## TiHf<sub>2</sub>Se<sub>3</sub>Te<sub>3</sub> (space group P3m1, no. 156)
rev-vdW-DF2 results
remark: doubtful
reflectance at 589 nm: 42.46 %
extinction coefficient κ (λ = 589 nm): 2.158

## PtV (space group Pm-3m, no. 221), keeping the TiPt lattice
r²SCAN+rVV10 results
reflectance at 589 nm: 64.21 %
refractive index at a wavelength of 589 nm: 1.550
extinction coefficient κ (λ = 589 nm): 3.290
refractive index at a wavelength of 193 nm: 1.415
extinction coefficient κ (λ = 193 nm): 2.223

## PtRhCaSi<sub>2</sub> (space group I-4m2, no. 119)
r2SCAN results
reflectance at 589 nm: 54.57 %
refractive index at a wavelength of 589 nm: 2.101
extinction coefficient κ (λ = 589 nm): 2.981
refractive index at a wavelength of 193 nm: 1.758
extinction coefficient κ (λ = 193 nm): 1.685

## Pb<sub>3</sub>AuPd<sub>12</sub> (space group P4/mmm, no. 123)
PBEsol results
reflectance at 589 nm: 64.50 %
refractive index at a wavelength of 589 nm: 3.088
extinction coefficient κ (λ = 589 nm): 4.253
extinction coefficient κ (λ = 193 nm): 1.701

## Ir<sub>2</sub>LaAsSi (space group I4mm, no. 107)
WC results
reflectance at 589 nm: 44.90 %
refractive index at a wavelength of 589 nm: 3.049
extinction coefficient κ (λ = 589 nm): 2.396
refractive index at a wavelength of 193 nm: 2.099
extinction coefficient κ (λ = 193 nm): 2.213